Task: estimate the r2SCAN+U result for LaCe2O4I [P4/mmm].
Answer: effective density of valence states at 300 K 1.6e+20 per cm³, distance to the next valence band of its spin 0.08 eV and distance to the valence top of the other spin 2.75 eV

Task: estimate the r2SCAN+rVV10 result for C18H10Cl8CuF4N2S2 [P-1].
Answer: effective density of valence states at 300 K 2.4e+20 per cm³, distance to the next valence band of its spin 0.58 eV and distance to the valence top of the other spin 0.55 eV

Q: What does r2SCAN give for Eu3WO6(BO3) [P63]?
A: The effective density of valence states at 300 K is 9.4e+20 per cm³, the distance to the next valence band of its spin is 0.00 eV and the distance to the valence top of the other spin is 0.41 eV.

Task: estimate the r2SCAN result for LaEuGe2O7 [C2].
Answer: effective density of valence states at 300 K 9.3e+20 per cm³, distance to the next valence band of its spin 0.00 eV and distance to the valence top of the other spin 0.58 eV

Q: What does r2SCAN+U+rVV10 give for MoF5 [C2/c]?
A: The effective density of valence states at 300 K is 1.1e+21 per cm³, the distance to the next valence band of its spin is 0.00 eV and the distance to the valence top of the other spin is 2.53 eV.

Task: estimate the r2SCAN+U result for orthorhombic GdMnO3.
Answer: effective density of valence states at 300 K 1.2e+20 per cm³, distance to the next valence band of its spin 0.52 eV and distance to the valence top of the other spin 1.65 eV

Q: What does r2SCAN+U give for CsMnP6O18 [P-1]?
A: The effective density of valence states at 300 K is 8e+20 per cm³, the distance to the next valence band of its spin is 0.00 eV and the distance to the valence top of the other spin is 0.17 eV.

Task: estimate the r2SCAN+U result for VH2P3O10 [P2_1/c].
Answer: effective density of valence states at 300 K 6e+20 per cm³, distance to the next valence band of its spin 0.00 eV and distance to the valence top of the other spin 2.17 eV

Task: estimate the r2SCAN+U result for CrTiWO6 [P4_2nm].
Answer: effective density of valence states at 300 K 9e+20 per cm³, distance to the next valence band of its spin 0.00 eV and distance to the valence top of the other spin 1.28 eV

Q: What does r2SCAN+U give for NbVO4 [I4_1md]?
A: The effective density of valence states at 300 K is 6.9e+20 per cm³, the distance to the next valence band of its spin is 0.00 eV and the distance to the valence top of the other spin is 1.47 eV.

Q: What does r2SCAN give for K4BaPu3O12 [Im-3m]?
A: The effective density of valence states at 300 K is 3.7e+19 per cm³, the distance to the next valence band of its spin is 0.24 eV and the distance to the valence top of the other spin is 1.17 eV.

Q: What does r2SCAN+U+rVV10 give for CsGeVCl6 [P312]?
A: The effective density of valence states at 300 K is 2.6e+20 per cm³, the distance to the next valence band of its spin is 0.58 eV and the distance to the valence top of the other spin is 0.51 eV.

Task: estimate the r2SCAN+U+rVV10 result for C16H20MnN2O18 [P-1].
Answer: effective density of valence states at 300 K 8.3e+20 per cm³, distance to the next valence band of its spin 0.33 eV and distance to the valence top of the other spin 1.61 eV

Task: estimate the r2SCAN result for Ba5AlRh2O11 [Pnma].
Answer: effective density of valence states at 300 K 1.6e+20 per cm³, distance to the next valence band of its spin 0.00 eV and distance to the valence top of the other spin 0.36 eV

Q: What does r2SCAN+rVV10 give for Rb2Pu2HfSe6 [C2/m]?
A: The effective density of valence states at 300 K is 1.9e+19 per cm³, the distance to the next valence band of its spin is 0.15 eV and the distance to the valence top of the other spin is 1.26 eV.

Task: estimate the r2SCAN+rVV10 result for Rb2CdPuS4 [P2/m].
Answer: effective density of valence states at 300 K 6.7e+19 per cm³, distance to the next valence band of its spin 0.14 eV and distance to the valence top of the other spin 0.35 eV

Task: estimate the r2SCAN result for Ba3CdRuO6 [R-3c].
Answer: effective density of valence states at 300 K 3.2e+20 per cm³, distance to the next valence band of its spin 0.00 eV and distance to the valence top of the other spin 0.56 eV

Q: What does r2SCAN give for RbK2AgF6 [P2_1/c]?
A: The effective density of valence states at 300 K is 8e+20 per cm³, the distance to the next valence band of its spin is 0.00 eV and the distance to the valence top of the other spin is 1.00 eV.

Task: estimate the r2SCAN+U result for MgWF6 [R-3].
Answer: effective density of valence states at 300 K 1.6e+21 per cm³ and distance to the next valence band of its spin 0.00 eV

Q: What does r2SCAN+U give for MgMn2Sb4O12 [P1]?
A: The effective density of valence states at 300 K is 4.5e+20 per cm³, the distance to the next valence band of its spin is 0.22 eV and the distance to the valence top of the other spin is 0.28 eV.

Q: What does r2SCAN+U+rVV10 give for FeSeCl7 [P1]?
A: The effective density of valence states at 300 K is 4.9e+20 per cm³, the distance to the next valence band of its spin is 0.00 eV and the distance to the valence top of the other spin is 0.01 eV.

Task: estimate the r2SCAN+U result for SrLaCrSnO6 [Pc].
Answer: effective density of valence states at 300 K 1.8e+20 per cm³, distance to the next valence band of its spin 0.00 eV and distance to the valence top of the other spin 1.16 eV